Calculated properties

Task: estimate the r²SCAN+SOC result for holes in GaAl4P5 [Imm2].
Answer: Seebeck coefficient S at T = 600 K and doping concentration 1e+18 cm⁻³ 671 μV K⁻¹, Seebeck coefficient S at T = 600 K and doping concentration 1e+19 cm⁻³ 473 μV K⁻¹, Seebeck coefficient S at T = 600 K and doping concentration 1e+20 cm⁻³ 278 μV K⁻¹ and Seebeck coefficient S at T = 600 K and doping concentration 1e+21 cm⁻³ 104 μV K⁻¹

Q: What does hybrid DFT (HSE06) give for Fr2PdF4 [P4/mmm]?
A: The calculated energy gap is 4.2 eV.

Task: estimate the r²SCAN+rVV10 result for C13H9ClN2O2 [P2_1].
Answer: DOS effective mass md* of the conduction band 5.1 m0, CB effective density of states at 300 K 2.9e+20 per cm³, energy separation to the next conduction band 0.00 eV, mh 7.1 m0, mh* (DOS) 12 m0 and valence band effective density of states Nv at 300 K 1.1e+21 per cm³

Task: estimate the DFT (r2SCAN) result for Cs2Sn(IO3)6 [R-3] (at 600 K).
Answer: 3rd-order/2nd-order force ratio in percent for thermal displacements with classical statistics 23, 4ph percentage of the scattering rate of heat-carrying modes 24 and percentage contribution of tunneling to thermal conductivity 56

Task: estimate the DFT (r2SCAN) result for Ti2Co2CuAl5 [P4/mbm].
Answer: calculated energy gap 0.0 eV

Task: estimate the DFT (LDA) result for the (110) YbPb surface [P4/mmm] (12.5 Å film).
Answer: work function Φ 3.6 eV

Q: What does DFT (r2SCAN) give for the 119Sn Mössbauer spectrum of Ti4SnC2P [P-6m2]?
A: The chemical isomer shift of tin relative to SnO2 or CaSnO3 is 2.04 mm/s, the quadrupolar splitting for Sn is 2.54 mm/s, the Sn-site Vzz is -30.7 ×10²¹ V/m² and the EFG asymmetry parameter η at the Sn site is 0.00.

Q: What does DFT (r2SCAN) give for LaAuS2 [Pbcm]?
A: The C44 is 37.2 GPa, the C55 is 25.2 GPa and the C66 is 28.4 GPa.